First-principles data

At the r2SCAN meta-GGA level, Sr3SeO6 (P21/c) (at 300 K) shows a lattice thermal conductivity (a) of 1.6 W/(m K), a lattice thermal conductivity (b) of 1.6 W/(m K) and a lattice thermal conductivity (c) of 1.7 W/(m K).

At the r2SCAN meta-GGA level, GaHo3S6 (Cmc2_1) (at T = 600 K) shows a lattice thermal conductivity (a) of 1.8 W/(m K), a lattice thermal conductivity (b) of 1.4 W/(m K) and a lattice thermal conductivity (c) of 1.9 W/(m K).

At the r2SCAN+U level, MnOF (Imma) (at T = 300 K) shows a lattice thermal conductivity of 10 W/(m K), an isotopically pure lattice thermal conductivity of 10 W/(m K), a lattice thermal conductivity in 100 nm grains of 7.4 W/(m K), a lattice thermal diffusivity of 4.0 mm²/s, an isochoric heat capacity of 2.61 MJ/(m³ K) and a heat capacity weighted anharmonic linewidth percent of frequency of 2.9.

As measured, Bi2TeSe2 (R-3m) has a thermal conductivity of 1.45 W/(m K) (total, n-type). According to r2SCAN+rVV10, Bi2TeSe2 (R3m) (at T = 300 K) has a lattice thermal conductivity of 1.7 W/(m K), an isotopically pure lattice thermal conductivity of 1.7 W/(m K), a lattice thermal conductivity in 100 nm grains of 1.1 W/(m K), a lattice thermal diffusivity of 1.3 mm²/s, an isochoric heat capacity of 1.31 MJ/(m³ K) and a heat capacity weighted anharmonic linewidth percent of frequency of 3.6.

According to r2SCAN+rVV10, ordered Ba0.8Ca0.2Te (R-3m) (at T = 300 K) has a lattice thermal conductivity (a) of 3.8 W/(m K), a lattice thermal conductivity (b) of 3.8 W/(m K) and a lattice thermal conductivity (c) of 3.9 W/(m K).

According to r2SCAN meta-GGA, CaHfB2O6 (R-3) (at T = 600 K) has a lattice thermal conductivity (a) of 4.0 W/(m K), a lattice thermal conductivity (b) of 4.0 W/(m K) and a lattice thermal conductivity (c) of 2.4 W/(m K).

According to r2SCAN+rVV10, CdLu2Se4 (Fd-3m) (at T = 300 K) has a lattice thermal conductivity of 3.8 W/(m K), an isotopically pure lattice thermal conductivity of 3.9 W/(m K), a lattice thermal conductivity in 100 nm grains of 1.8 W/(m K), a lattice thermal diffusivity of 2.6 mm²/s, an isochoric heat capacity of 1.47 MJ/(m³ K) and a heat capacity weighted anharmonic linewidth percent of frequency of 1.7.

At the r2SCAN+rVV10 level, Sr2GeSe2S2 (Ama2) (at T = 600 K) shows a lattice thermal conductivity (a) of 0.65 W/(m K), a lattice thermal conductivity (b) of 0.60 W/(m K) and a lattice thermal conductivity (c) of 0.65 W/(m K).

At the r2SCAN meta-GGA level, RuSrSbO6 (P312) (at T = 600 K) shows a lattice thermal conductivity (a) of 4.8 W/(m K), a lattice thermal conductivity (b) of 4.8 W/(m K) and a lattice thermal conductivity (c) of 2.1 W/(m K).

According to r2SCAN meta-GGA, HfDy2S5 (Pnma) (at T = 300 K) has a lattice thermal conductivity of 3.2 W/(m K), an isotopically pure lattice thermal conductivity of 3.2 W/(m K), a lattice thermal conductivity in 100 nm grains of 2.1 W/(m K), a lattice thermal diffusivity of 1.7 mm²/s, an isochoric heat capacity of 1.88 MJ/(m³ K) and a heat capacity weighted anharmonic linewidth percent of frequency of 1.9.

At the r2SCAN meta-GGA level, spinel Sn3N4 (at T = 600 K) shows a lattice thermal conductivity of 19 W/(m K), an isotopically pure lattice thermal conductivity of 19 W/(m K), a lattice thermal conductivity in 100 nm grains of 8.5 W/(m K), a lattice thermal diffusivity of 6.5 mm²/s, an isochoric heat capacity of 2.88 MJ/(m³ K) and a heat capacity weighted anharmonic linewidth percent of frequency of 1.6.

According to r2SCAN meta-GGA, MgTeO4 (P21/c) (at 600 K) has a lattice thermal conductivity of 8.5 W/(m K), an isotopically pure lattice thermal conductivity of 8.6 W/(m K), a lattice thermal conductivity in 100 nm grains of 6.4 W/(m K), a lattice thermal diffusivity of 2.5 mm²/s, an isochoric heat capacity of 3.37 MJ/(m³ K) and a heat capacity weighted anharmonic linewidth percent of frequency of 2.2.

According to r2SCAN meta-GGA, BiGaPd2Zr2 (I-42d) (at T = 600 K) has a lattice thermal conductivity (a) of 3.6 W/(m K), a lattice thermal conductivity (b) of 3.6 W/(m K) and a lattice thermal conductivity (c) of 3.5 W/(m K).

At the r2SCAN+rVV10 level, SnPtSe4 (P2/m) (at T = 600 K) shows a lattice thermal conductivity of 6.5 W/(m K), an isotopically pure lattice thermal conductivity of 6.6 W/(m K), a lattice thermal conductivity in 100 nm grains of 4.5 W/(m K), a lattice thermal diffusivity of 3.8 mm²/s, an isochoric heat capacity of 1.72 MJ/(m³ K) and a heat capacity weighted anharmonic linewidth percent of frequency of 1.7.

According to r2SCAN meta-GGA, AgCrZrS4 (Imma) (at 300 K) has a lattice thermal conductivity (a) of 2.5 W/(m K), a lattice thermal conductivity (b) of 2.6 W/(m K) and a lattice thermal conductivity (c) of 1.6 W/(m K).

According to r2SCAN meta-GGA, PrSbO4 (P2_1/c) (at T = 600 K) has a lattice thermal conductivity of 2.1 W/(m K), an isotopically pure lattice thermal conductivity of 2.1 W/(m K), a lattice thermal conductivity in 100 nm grains of 1.8 W/(m K), a lattice thermal diffusivity of 0.76 mm²/s, an isochoric heat capacity of 2.84 MJ/(m³ K) and a heat capacity weighted anharmonic linewidth percent of frequency of 4.9.

According to r2SCAN+U, Mn3Ga2O8 (C2/m) (at 300 K) has a lattice thermal conductivity of 12 W/(m K), an isotopically pure lattice thermal conductivity of 12 W/(m K), a lattice thermal conductivity in 100 nm grains of 6.9 W/(m K), a lattice thermal diffusivity of 4.2 mm²/s, an isochoric heat capacity of 2.78 MJ/(m³ K) and a heat capacity weighted anharmonic linewidth percent of frequency of 1.6.

According to r2SCAN+rVV10, SnCa2Br6 (P-31m) (at T = 300 K) has a lattice thermal conductivity of 0.93 W/(m K), an isotopically pure lattice thermal conductivity of 0.93 W/(m K), a lattice thermal conductivity in 100 nm grains of 0.81 W/(m K), a lattice thermal diffusivity of 0.76 mm²/s, an isochoric heat capacity of 1.23 MJ/(m³ K) and a heat capacity weighted anharmonic linewidth percent of frequency of 4.2.

According to r2SCAN+rVV10, AlGaSrTe4 (P4/nbm) (at T = 600 K) has a lattice thermal conductivity (a) of 0.76 W/(m K), a lattice thermal conductivity (b) of 0.76 W/(m K) and a lattice thermal conductivity (c) of 1.3 W/(m K).

At the r2SCAN meta-GGA level, CrGaPt2O8 (Cmmm) (at T = 600 K) (remark: metallic, and in good metals electrons carry most of the heat; the lattice part leaves out scattering by electrons, so may be too high) shows a lattice thermal conductivity of 14 W/(m K), an isotopically pure lattice thermal conductivity of 14 W/(m K), a lattice thermal conductivity in 100 nm grains of 9.6 W/(m K), a lattice thermal diffusivity of 3.9 mm²/s, an isochoric heat capacity of 3.67 MJ/(m³ K) and a heat capacity weighted anharmonic linewidth percent of frequency of 1.9.

According to r2SCAN+U, FeLi3K2O4 (P2_1/c) (at T = 300 K) has a lattice thermal conductivity of 2.0 W/(m K), an isotopically pure lattice thermal conductivity of 2.0 W/(m K), a lattice thermal conductivity in 100 nm grains of 1.7 W/(m K), a lattice thermal diffusivity of 0.77 mm²/s, an isochoric heat capacity of 2.64 MJ/(m³ K) and a heat capacity weighted anharmonic linewidth percent of frequency of 3.7.

At the r2SCAN+rVV10 level, AlGaS3 (Cmc2_1) (at T = 600 K) shows a lattice thermal conductivity of 4.1 W/(m K), an isotopically pure lattice thermal conductivity of 4.1 W/(m K), a lattice thermal conductivity in 100 nm grains of 3.0 W/(m K), a lattice thermal diffusivity of 2.0 mm²/s, an isochoric heat capacity of 2.04 MJ/(m³ K) and a heat capacity weighted anharmonic linewidth percent of frequency of 3.8.

At the r2SCAN+rVV10 level, ZrCl3 (C2/m) (at T = 600 K) shows a lattice thermal conductivity (b) of 1.6 W/(m K).

At the r2SCAN+rVV10 level, Sn2ZnCdSb4 (I-4) (at T = 600 K) shows a lattice thermal conductivity of 3.0 W/(m K), an isotopically pure lattice thermal conductivity of 3.0 W/(m K), a lattice thermal conductivity in 100 nm grains of 1.7 W/(m K), a lattice thermal diffusivity of 2.4 mm²/s, an isochoric heat capacity of 1.26 MJ/(m³ K) and a heat capacity weighted anharmonic linewidth percent of frequency of 2.9.

At the r2SCAN meta-GGA level, Gd4Si3S12 (R3c) (at 600 K) shows a lattice thermal conductivity of 0.44 W/(m K), an isotopically pure lattice thermal conductivity of 0.44 W/(m K), a lattice thermal conductivity in 100 nm grains of 0.42 W/(m K), a lattice thermal diffusivity of 0.23 mm²/s, an isochoric heat capacity of 1.86 MJ/(m³ K) and a heat capacity weighted anharmonic linewidth percent of frequency of 7.1.

At the r2SCAN meta-GGA level, BiO2 (C2/c) (at T = 600 K) shows a lattice thermal conductivity of 2.4 W/(m K), an isotopically pure lattice thermal conductivity of 2.4 W/(m K), a lattice thermal conductivity in 100 nm grains of 2.0 W/(m K), a lattice thermal diffusivity of 0.86 mm²/s, an isochoric heat capacity of 2.74 MJ/(m³ K) and a heat capacity weighted anharmonic linewidth percent of frequency of 4.9.

At the r2SCAN meta-GGA level, BaCu2GeS4 (P3121) (at 300 K) shows a lattice thermal conductivity of 1.8 W/(m K), an isotopically pure lattice thermal conductivity of 1.8 W/(m K), a lattice thermal conductivity in 100 nm grains of 1.1 W/(m K), a lattice thermal diffusivity of 1.0 mm²/s, an isochoric heat capacity of 1.76 MJ/(m³ K) and a heat capacity weighted anharmonic linewidth percent of frequency of 4.6.